Computed values

Tl2U3O8(IO3)4 in P-1 by r2SCAN meta-GGA → elastic constant (C24) -1.7 GPa, elastic constant (C25) 7.2 GPa, elastic constant (C26) -6.7 GPa, elastic constant (C34) -3.6 GPa, elastic constant (C35) -1.0 GPa, elastic constant (C36) 0.5 GPa
LiEuP4O12 in C2/c by r2SCAN meta-GGA → elastic constant (C11) 124 GPa, elastic constant (C12) 11.6 GPa, elastic constant (C13) 39.6 GPa, elastic constant (C22) 122 GPa, elastic constant (C23) 33.9 GPa, elastic constant (C33) 111 GPa
ZnMnO2 in Pna2_1, No. 33 by r2SCAN+U and HSE06 → elastic constant (C44) 30.0 GPa, elastic constant (C55) 29.8 GPa, elastic constant (C66) 31.7 GPa
TaMn2B4 in Immm, No. 71 by r2SCAN meta-GGA → elastic constant (C44) 217 GPa, elastic constant (C55) 206 GPa, elastic constant (C66) 240 GPa